Calculated properties

## YTiCu2 (P4/mmm), on the lattice of YTiRu2
HSE06 results
magnetic moment: 0.32 μB/atom

## monoclinic C10H6O6 (C2/c), at 3 GPa
optB88-vdW results
directionally averaged hole effective mass (harmonic mean): 1.987 m_e

## Ba2LaInSe5 (Cmc21)
r2SCAN+rVV10 shifted to the HSE06 gap results
computed absorption threshold measured from the band-gap energy: 0.14 eV
absorption threshold for vertical transitions at α = 10 μm⁻¹: 3.45 eV
direct absorption coefficient at 589 nm: 1.5 per μm
ideal solar conversion efficiency of a 0.5 micron thick PV cell without phonon-assisted absorption: 20.4 %

## monoclinic Cd(HF)(AsF6)2 (P21/c), H vacancy, at the allowed chemical potentials that minimize its formation energy
r2SCAN with HSE06 band edges results
E_form at the VBM (q = +1): 1.57 eV
E_form at the VBM (q = 0): 1.62 eV
E_form at the VBM (q = -1): 5.02 eV

## monoclinic K2SnMg2Te4 (C2/m)
HSE06 results
lowest ω_opt(Γ) (< 0 if imaginary): 19.97 cm^-1

## Mg3TeO6 (R-3), self-trapped electron
r2SCAN results
polaron self-trapping energy: 0.49 eV
level position below the CBM: 2.05 eV
structural distortion energy ΔE_dist: 1.56 eV

## SrSn(SO4)2 (P-3)
HSE06 results
ε_∞: 2.81
refr. index: 1.68
birefringence: 0.031
below-gap reflectance: 0.064
clamped-ion polarisability: 16.7 Å³ per formula unit

## orthorhombic HfPt2Zn2 (Fddd)
r2SCAN results
magnitude of the Zn quadrupole coupling constant: 19.3 MHz
highest nuclear quadrupole resonance frequency of zinc: 5.75 MHz

## monoclinic FeNiSbAs (P21/m), double counting: fixed, bands: r2scan, kelvin: 600
r2SCAN+DMFT at 600 K with a fixed double counting results
magnetic-ion contribution to the states at the poorer edge of the DMFT gap (0 if there is no gap or a wide band sets it): 0.00 %

## tetragonal La2Rh4AuAs3 (P-4m2)
r2SCAN results
density of states at the Fermi level: 0.38 per eV per atom

## Sr3GaSb3 (Cmce)
r2SCAN+rVV10 shifted to the HSE06 gap results
computed absorption threshold measured from the band-gap energy: 0.59 eV
absorption threshold for vertical transitions at α = 10 μm⁻¹: 1.75 eV
direct absorption coefficient at 589 nm: 18 per μm
ideal solar conversion efficiency of a 0.5 micron thick PV cell without phonon-assisted absorption: 11.8 %

## orthorhombic BaCaBeSb2 (Cmc21), biaxial ε_∥ = -1.6%, (100) plane
PBEsol results
ΔE vs. the undeformed cell: 3.327 meV per atom
mean in-plane normal stress in the tension-positive convention: -1.173 GPa

## rhombohedral ZnNiO2 (R3m), moments aligned ↑↑↓↓
LDA results
magnetic moment: 0.00 μB/atom

## Fm-3m Ni(111) on Fm-3m Au(111)
r2SCAN+rVV10 results
work of separation (WoS): 3.05 J m⁻²
shortest interatomic distance across the interface: 2.48 angstrom
work function of the film minus that of the substrate: -0.432 eV

## CsCuO (Cmcm), at 300 K
r2SCAN+rVV10 results
median velocity of phonons carrying heat along the best-conducting direction: 1.7 km/s
median lifetime of phonons carrying heat along the best-conducting direction: 1.5 ps

## monoclinic Tl4NpSe4 (C2/m)
r2SCAN+rVV10 results
shortest Np–Se distance: 2.79 angstrom
shortest Tl–Se distance: 2.99 angstrom

## CuScZrS4 (Imma), electrons
r2SCAN+SOC results
remark: The undoped crystal's own electrons and holes change the coefficient by 10 μV/K or more up to 10¹⁸ per cm³ at 300 K, up to 10¹⁹ at 600 K and up to 10²⁰ at 900 K, and the second set's often at heavier doping and lower temperature too. Those values hang on the gap, and on giving electrons and holes the same relaxation time. r2SCAN usually makes a gap too narrow. HSE06 gives these bands a gap of 0.74 eV
maximum power factor divided by relaxation time at 300 K: 3.3 ×10¹⁰ W/(m K² s)
maximum power factor divided by relaxation time at 600 K: 14 ×10¹⁰ W/(m K² s)
maximum power factor divided by relaxation time at 900 K: 31 ×10¹⁰ W/(m K² s)

## bilayer LaHBr2
r2SCAN+rVV10 results
remark: this method failed a lab check: normal stiffness
perpendicular interlayer spring constant per unit area (k_⊥): 37.8 GPa/nm

## orthorhombic CoSbTe (Pmn21)
PBEsol+SOC results
highest phonon energy ħω_max: 33 meV

## monoclinic Sr8Ag2P (C2/m)
r2SCAN+rVV10 results
density of states at the Fermi level: 0.63 per eV per atom

## monoclinic C8H17N3O4S2 (P21)
r2SCAN+SOC results
spin-orbit-induced spin splitting in the valence band: 0.00 meV
spin splitting of the conduction band: 0.00 meV

## moganite (SiO2) (C2/c), As at the Si position, 8f site, fractional coordinates 0.17, 0.25, 0.15
DD-RSH-CAM results
charge-state transition level (0/+) referenced to the VBM: 6.84 eV
charge-state transition level (0/+) under the CBM: 4.04 eV
charge-state transition level (-/0) referenced to the VBM: 6.84 eV
charge-state transition level (-/0) under the CBM: 4.04 eV

## TlGdSe4 (P4/nbm)
r2SCAN+rVV10 results
mean Tl Bader volume: 31.0 Å3
mean Gd Bader volume: 17.0 Å3
mean Se Bader volume: 28.2 Å3

## monoclinic CuPt2S4 (P2/m)
r2SCAN+SOC results
remark: The undoped crystal's own electrons and holes change the coefficient by 10 μV/K or more up to 10¹⁹ per cm³ at 600 K and up to 10²⁰ at 900 K, and the second set's often at heavier doping and lower temperature too. Those values, of which some even have their sign reversed, hang on the gap, and on giving electrons and holes the same relaxation time. r2SCAN usually makes a gap too narrow. HSE06 gives these bands a gap of 0.98 eV
S_undoped(300 K): -241 μV/K
S_undoped(600 K): -125 μV/K
S_undoped(900 K): -91 μV/K